r2SCAN+rVV10 run on orthorhombic barium strontium zinc phosphide (BaSrZnP2) (space group Cmc21), at 300 K finished: median speed (heat carriers along the best direction) = 2.0 km/s, median lifetime (heat carriers along the best direction) = 9.0 ps
r2SCAN shifted to the HSE06 gap + spin-orbit coupling run on ZnIn2Te4 (space group I-42m) finished: theoretical onset above band gap = 0.16 eV, onset of direct absorption at 10 per μm = 2.30 eV, direct absorption at 589 nm = 5.8 per μm, efficiency of an ideal solar cell 0.5 μm thick by direct absorption = 28.1 %
DFT-r2SCAN run on La4Mg3Fe (space group P4/mmm) finished: net magnetic moment = 0.00 μB/atom
DFT-PBEsol run on ThCr2Si2-type LaCo2P2, at 6 GPa finished: lowest optical phonon at the zone centre (negative if imaginary) = 137.0 cm⁻¹
SCAN run on cubic Pt-Rh-Al compound PtRh3Al4 (space group Im-3m) (remark: doubtful: the cell and its end members may not have kept one structure) finished: energy of mixing from RhAl and PtAl in the Pm-3m structure = 12.63 meV/atom
DFT-HSE06 run on trigonal Cs2ZrAs2O6 (space group P-3m1) finished: theoretical least direct gap = 4.55 eV, theoretical band gap with spin-orbit coupling = 4.38 eV
DFT-r2SCAN run on orthorhombic Dy-Co-In compound DyCo2In (space group Pmma) finished: density = 9.12 g/cm³
DFT-r2SCAN run on orthorhombic Ti-Ag-Al compound TiAgAl (space group Imma) finished: net magnetic moment = 0.48 μB/atom
PET-OMAD-S (machine-learned potential) run on rhombohedral sodium strontium tin bromide (Na2SrSnBr6) (space group R3) finished: lowest optical phonon at the zone centre (negative if imaginary) = 38.47 cm⁻¹
r2SCAN with HSE06 band edges run on cubic GeSi7 (space group P-43m), B(Ge) finished: transition level above valence band (0/-1) = 0.05 eV, transition level below conduction band (0/-1) = 0.92 eV
DFT-r2SCAN run on Ca2MnPt3 (space group R-3m) (remark: metallic, and in good metals electrons carry most of the heat) finished: bulk over shear modulus = 2.16, longitudinal sound speed = 4.22 km/s, transverse sound speed = 2.26 km/s, mean sound speed = 2.53 km/s, Debye temperature = 283 K, minimum lattice thermal conductivity = 0.69 W/(m K)
SevenNet-l3i5 (machine-learned potential) run on hexagonal V-Ru compound VRu3 (space group P63/mmc) finished: formation energy = -0.13 eV/atom